DFT (r2SCAN) predicts that Na₂BaCuF₈ (space group P1̄) has a ΔE_hull of 17 meV per atom, a cohesive energy of 3.90 eV atom⁻¹ and a mass per unit volume of 4.26 g/cm^3.
DFT (r2SCAN) predicts that WO(P₂O₇) (space group P2₁/c) has a ΔE_hull of 23 meV per atom, a cohesive energy of 5.65 eV atom⁻¹, a mass per unit volume of 3.84 g/cm^3 and a formation energy E_f calculated with spin–orbit coupling (SOC) of -2.234 eV atom⁻¹.
DFT (r2SCAN) gives Y₄ZnGe₃ (space group Pmm2) a ΔE_hull of 62 meV per atom, a cohesive energy of 4.56 eV atom⁻¹ and a mass per unit volume of 5.75 g/cm^3.
DFT (r2SCAN) predicts that KLiMnS₂ (space group I4̄m2) has a ΔE_hull of 0.0 meV per atom, a cohesive energy of 3.70 eV atom⁻¹ and a mass per unit volume of 2.57 g/cm^3.
r2SCAN+U predicts that Tl₂NpF₆ (space group Cmcm) has a ΔE_hull of 0.0 meV per atom and a mass per unit volume of 8.04 g/cm^3.
DFT (r2SCAN) predicts that ScNb₃Se₆ (space group P6₃/mcm) has a ΔE_hull of 0.0 meV per atom, a cohesive energy of 5.15 eV atom⁻¹ and a mass per unit volume of 6.17 g/cm^3.
DFT (r2SCAN) gives fergusonite lanthanum niobate a ΔE_hull of 0.0 meV per atom, a cohesive energy of 7.05 eV atom⁻¹ and a mass per unit volume of 5.85 g/cm^3. Experimentally, it has a density of 5.906 g/cm³ (monoclinic, powder, X-ray density, XRD unit cell).
r2SCAN+rVV10 predicts that CsPrS₂ (space group R3̄m) (remark: 4f levels left out) has a ΔE_hull of 0.0 meV per atom and a mass per unit volume of 4.46 g/cm^3.
DFT (r2SCAN) predicts that cesium hexafluoroscandate (space group P4/mnc) has a ΔE_hull of 0.0 meV per atom, a cohesive energy of 4.68 eV atom⁻¹ and a mass per unit volume of 4.22 g/cm^3.
DFT (r2SCAN) gives Li₄NCl (space group R3̄m) a ΔE_hull of 0.0 meV per atom, a cohesive energy of 3.07 eV atom⁻¹ and a mass per unit volume of 1.71 g/cm^3.
DFT (r2SCAN) predicts that MgSnTeO₆ (space group P3̄1c) has a ΔE_hull of 67 meV per atom, a cohesive energy of 4.46 eV atom⁻¹, a mass per unit volume of 5.77 g/cm^3 and a formation energy E_f calculated with spin–orbit coupling (SOC) of -1.750 eV atom⁻¹.
r2SCAN+U gives Na₂CdMoF₈ (space group C2/m) a ΔE_hull of 55 meV per atom and a mass per unit volume of 3.88 g/cm^3.
DFT (r2SCAN) gives 1:2 ordered perovskite barium magnesium niobate a ΔE_hull of 0.0 meV per atom, a cohesive energy of 6.30 eV atom⁻¹ and a mass per unit volume of 6.18 g/cm^3. As measured, it has a density of 6.236 g/cm³ (1:2 ordered hexagonal perovskite, theoretical density from lattice parameters).
r2SCAN+rVV10 predicts that C₃₆H₂₀N₁₀O₁₀Pb₂ (space group P1̄) has a ΔE_hull of 303 meV per atom, a cohesive energy of 5.37 eV atom⁻¹, a mass per unit volume of 2.43 g/cm^3 and a formation energy E_f calculated with spin–orbit coupling (SOC) of -0.147 eV atom⁻¹.
r2SCAN+U+rVV10 predicts that Fe2CrCl8 (space group Cm) has a ΔE_hull of 114 meV per atom and a mass per unit volume of 2.70 g/cm^3.
DFT (r2SCAN) gives K₄TcO₅ (space group I4) a ΔE_hull of 0.0 meV per atom, a cohesive energy of 4.11 eV atom⁻¹ and a mass per unit volume of 3.17 g/cm^3.